Computed values

At the r²SCAN level, La2CoIrO6 [P21/c] shows a SOC-corrected cohesive energy of 6.00 eV/atom.
According to r²SCAN, Ca2PtO4 (calcium platinum oxide) [Pbca] has a SOC-corrected cohesive energy of 5.14 eV/atom.
At the r²SCAN level, Y2WO6 (yttrium tungsten oxide) [P42/mnm] shows a SOC-corrected cohesive energy of 6.87 eV/atom.